With DFT-r2SCAN, we obtain for K2NiS2 (space group Immm) a total spin moment of 0.00 μB per formula unit.
Calculations on RbLiPuCl6 (space group P-31c) with r2SCAN+rVV10 yield a total spin moment of 4.00 μB per formula unit.